ordered Sn$_{0.3}$Ge$_{0.3}$Si$_{0.4}$ (space group R3m) by HSE -> cell volume V (hexagonal axes) 751.1 Å³, number of atoms in the cell 30
LiMg$_{2}$ (space group R32) by PET-MAD-S 1.6 (machine-learned potential) -> unit cell volume (hexagonal axes, 18 atoms) 386.8 Å³, volume per atom 21.49 Å³
Hf$_{3}$NbC$_{2}$N$_{2}$ (space group P$\bar{6}$m2) by vdW-DF-cx -> volume of the unit cell (Z = 1) 93.60 Å³
CrMnAl$_{2}$ (space group P4mm) by r²SCAN -> unit cell volume (Z = 1) 55.16 Å³
PtAg (space group P$\bar{6}$m2) by PET-OMAD-S (machine-learned potential) -> unit cell volume (Z = 1) 31.36 Å³
Pt$_{2}$Zn$_{2}$Ge (space group P$\bar{3}$m1) by r²SCAN -> unit cell volume (5 atoms) 81.31 Å³
Ni4Cu5Sn3 (space group P3m1) by vdW-DF2 -> unit-cell volume (12 atoms) 183.7 Å³
Ti2V2C3 (space group R-3m) by PET-OMat-S (machine-learned potential) -> conventional cell volume (hexagonal axes) 225.2 Å³, number of atoms in the cell 21
BaAu$_{2}$ (space group P6/mmm) by LDA -> unit-cell volume (3 atoms) 79.89 Å³
Sr$_{3}$Os$_{2}$Tc$_{2}$O$_{12}$ (space group P$\bar{4}$m2) by r2SCAN+rVV10 -> volume of the conventional unit cell 237.7 Å³, number of atoms in the cell 19
NiAl$_{2}$S$_{4}$ (space group P$\bar{3}$m1) by r2SCAN+rVV10 -> volume of the conventional unit cell (Z = 1) 135.3 Å³
Na$_{2}$CePa$_{2}$Se$_{6}$ (space group C2/m) by r2SCAN+rVV10 -> conventional cell volume 634.9 Å³, number of atoms in the cell 22
Cs$_{2}$PdAs$_{2}$ (space group Cmcm) by r2SCAN+rVV10 -> unit cell volume 663.0 Å³, number of formula units Z 4
In$_{2}$AlGaAs$_{4}$ (space group Pm) by GGA-PBEsol -> unit cell volume 606.8 Å³, number of atoms in the cell 24
KSc$_{30}$Se$_{45}$ (space group C2/m) by r²SCAN -> cell volume V 4058 Å³, number of atoms in the cell 152
HgSnSTe (space group I$\bar{4}$m2) by SG4 -> unit-cell volume 403.8 Å³, number of formula units Z 4, volume per atom 25.24 Å³